Computed values

r²SCAN predicts that Ru3Zn (P-6m2, hexagonal) (+1% biaxial strain in the (10-10) plane) has a lowest zone-centre optic mode frequency (negative when imaginary) of 91.13 1/cm.
MACE-MPA-0 (machine-learned potential) predicts that Mg3Sc2Co2 (C2/m, monoclinic) has a lowest zone-centre optic mode frequency (negative when imaginary) of 110.2 1/cm.
r²SCAN gives Y3Cu4SiGe3 (Imm2, orthorhombic) an E_form of -0.7 eV atom⁻¹.
WC gives MgIn2Se4 (I-42m) (+0.8% biaxial strain in the (110) plane) a calculated E_gap of 0.9 eV.
r²SCAN+rVV10 gives C14H16N2S (P-1, triclinic) a modulus of rigidity of 5.5 GPa, an elastic modulus of 14.0 GPa, a Poisson ratio of 0.27, a calculated density of 1.34 g cm⁻³, a bulk modulus B of 9.8 GPa and an AU of 2.8.
r²SCAN+rVV10 gives Y4PTe3 (I4/mmm, tetragonal) a Re(ε) at 633 nm of 0.35 and a dielectric loss factor ε″ at 633 nm wavelength of 2.6.
r²SCAN+rVV10 predicts that H6Si2O (P2_12_12_1, orthorhombic) has an E_form of -0.5 eV atom⁻¹.
r²SCAN+U gives Fe12O13 (P1, triclinic) a u_rms(Fe) along a at 298 K of 0.073 Å, a root mean square displacement (RMSD) of Fe along the crystallographic b axis at 298 K of 0.075 Å, a root mean square atomic displacement (Fe, ∥ c, 298 K) of 0.075 Å, a u_rms(O) along a at 298 K of 0.076 Å, a root mean square displacement (RMSD) of O along the crystallographic b axis at 298 K of 0.078 Å and a root mean square atomic displacement (O, ∥ c, 298 K) of 0.078 Å.
r²SCAN+U and HSE06 predicts that Rb3CoF6 (C2/m) has an ε∞ of 2.14, an ionic dielectric constant ε_ion of 4.84, a n of 1.46, a linear birefringence of 0.008, a sub-gap reflectivity R of 0.035 and a high-frequency polarizability α∞ of 12.0 Å³ per formula unit.
r²SCAN+rVV10 predicts that K3AlAs2 (P-1, triclinic) has an elastic constant C24 of -3.0 GPa, an elastic constant C25 of 0.9 GPa, an elastic constant C26 of 1.9 GPa, an elastic constant C34 of 2.3 GPa, an elastic constant C35 of 1.1 GPa and an elastic constant C36 of 0.5 GPa.
r²SCAN gives VPt4 (I4/m) an elastic constant C16 of -30.3 GPa.
r²SCAN gives Fe3NiP2 (Pmm2, orthorhombic) a volume per atom of 11 A^3/atom.
r²SCAN+U predicts that CrWO4 (Cmmm) (at 600 K) has a Λ_median of heat-carrying phonons of 27 nm, a median group speed of heat-conducting phonon modes of 3.7 km s⁻¹ and a thermal-conductivity-weighted median phonon lifetime of 6.8 ps.
r²SCAN gives Li2PtIn (F-43m, cubic) a superconducting energy gap of 0.031 meV, a λL of 33 nm, a coherence length ξ of 4700 nm, a renormalized Sommerfeld coefficient γ0(1 + λep) of 4.5 mJ/(K² mol of formula units), a total DOS at the Fermi level (both spins) of 0.34 per eV per atom and a plasma energy ħω_p of 7.2 eV.
r²SCAN with HSE06 band edges predicts that a N substitutional on O (NO) in Rb2Bi2(SeO3)3F2 (Cm, monoclinic) (site 2a at 0.94 0 0.42) has a zero-phonon line energy E_ZPL for capture of an electron by the defect with charge 0 of 3.04 eV, a reorganisation energy λ for electron capture by a centre of charge 0 of 1.17 eV, an average phonon energy for electron capture in charge state 0 of 48 meV, a lower limit of the Huang-Rhys parameter for electron capture at q = 0 of 24.5, a classical electron capture barrier for charge state 0 of 0.75 eV and a free-to-bound emission peak (radiative electron capture, initial q = 0) of 1.87 eV.
r²SCAN gives PdAg (P-6m2, hexagonal) a phonon-limited in-plane resistivity ρab at 300 K of 3.928 uOhm cm, a 300 K lattice-scattering resistivity along c of 2.873 uOhm cm, an electron-phonon mass enhancement parameter λ of 0.148 and an electron MFP at 300 K of 34.67 nm.
r²SCAN predicts that Sr2IrPdAl4 (Amm2, orthorhombic) has a ratio of absorption cross-section to particle volume for a small sphere suspended in water at wavelengths of 400 to 700 nm of 29 μm²/μm³ and a ratio of absorption cross-section to particle volume for a small sphere suspended in water at wavelengths of 700 to 1350 nm of 6.5 μm²/μm³.
r²SCAN with spin–orbit coupling predicts that Ti6TaCo5 (Immm, orthorhombic) has a spin-only saturation magnetization μ₀M_s of 0.19 T.
r²SCAN gives Cu2GeTeSe2 (Imm2, orthorhombic) an elastic constant C44 of 40.2 GPa, an elastic constant C55 of 37.6 GPa and an elastic constant C66 of 17.5 GPa.
r²SCAN gives Mg4RhPd2 (Cmmm) a Mg–Pd nearest-neighbor distance of 2.65 Å and a Mg–Rh nearest-neighbor distance of 2.70 Å.
r²SCAN predicts that Fe2RhGe (F-43m) has an E_form of -0.2 eV atom⁻¹.
r²SCAN+rVV10 predicts that Au(111)/AgGaTe2(101) (remark: this method failed a lab check: work of separation) has an ideal work of separation of 0.988 J/m².
r²SCAN+U gives NiFeTeO6 (P4_2nm, tetragonal) a mean vibrational frequency of 383 1/cm, a Debye temperature from the mean phonon frequency of 735 K, a width of the largest phonon bandgap of 40 1/cm, a vibrational zero-point energy of 71.2 meV atom⁻¹ and a constant-volume specific heat capacity at 298 K of 0.494 J g⁻¹ K⁻¹.
r²SCAN predicts that CuTa2O6 (Imm2) has an electron density-of-states effective mass of 13 mₑ, a NC (300 K) of 1.1e+21 cm⁻³, a spacing of the two lowest conduction bands in the spin channel of the CBM of 0.00 eV, a hole effective mass of 5.6 mₑ, a hole DOS effective mass of 13 mₑ and an effective valence band density of states (300 K) of 1.1e+21 cm⁻³.
r²SCAN predicts that NaNd(SO4)2·H2O (P3121) has an energy separation between the two highest valence bands of 0.00 eV.
r²SCAN gives TaAuAl2 (P4/mmm, tetragonal) an optical reflectivity R at 450 nm of 47 %, an optical reflectivity R at 550 nm of 43 %, an optical reflectivity R at 633 nm of 44 % and an optical reflectivity R at 650 nm of 44 %.
r²SCAN predicts that VMnGa (P63/mmc) has a mean V Bader volume of 12.1 Å^3, a mean Mn Bader volume of 13.5 Å^3 and a mean Ga Bader volume of 17.1 Å^3.
GFN1-xTB (tight binding) gives GaAl3As3Sb (R3m) a volume per atom of 23 A^3/atom.
r²SCAN predicts that VSn4 (I-42m, tetragonal) (+2% uniaxial strain along [100]) has a calculated E_gap of 0.0 eV.
r²SCAN gives Mn2BiTe (P-6m2, hexagonal) an average Mn Bader charge of 0.83 e, an average Bi Bader charge of -0.69 e and an average Te Bader charge of -0.98 e.
r²SCAN gives La2PtAu3Sn4 (P-4m2) a total DOS at the Fermi energy calculated with SOC of 0.47 per eV per atom.
r²SCAN+rVV10 gives AgAlGeSe4 (I-4, tetragonal) (at 300 K) a lattice thermal conductivity of 2.2 W/(m·K), a κL (isotopically pure) of 2.2 W/(m·K), a lattice thermal conductivity of a polycrystal with 100 nm grains of 1.3 W/(m·K), a lattice heat diffusivity of 1.4 mm²/s, a volumetric heat capacity at constant volume of 1.55 MJ/(m³ K) and a heat-capacity-weighted anharmonic phonon linewidth as a percentage of frequency of 1.9.